Computed values

TaWSe4 (P-6m2) / DFT (r2SCAN) / optical transmission window width above the lowest-energy plasmon 0.12 eV / width of the hyperbolic energy window 0.27 eV / C* (CIE L*C*h) 10 / L* 65 / a* value 1 / yellowness (b*) -10
Li3BC2 (Cm) / DFT (r2SCAN) / optical transmission window width above the lowest-energy plasmon 0.54 eV / width of the hyperbolic energy window 2.13 eV / C* (CIE L*C*h) 2 / L* 86 / a* value -1 / yellowness (b*) 2
Ti4O3N (Pm-3m) / DFT (r2SCAN) / optical transmission window width above the lowest-energy plasmon 0.72 eV / width of the hyperbolic energy window 0.00 eV / C* (CIE L*C*h) 4 / L* 93 / a* value -2 / yellowness (b*) 3
Y5ZrN4F4 (R-3m) / r2SCAN+D4 / optical transmission window width above the lowest-energy plasmon 0.00 eV / width of the hyperbolic energy window 1.48 eV / C* (CIE L*C*h) 12 / L* 69 / a* value -3 / yellowness (b*) 11